DFT results

Crystal  Symmetry  Functional  Cell volume V [Å³]  Number of atoms in the cell
ordered Mg₀.₇₅Zn₀.₂₅O  Pmmm, #47  DFT (LDA)  72.95  8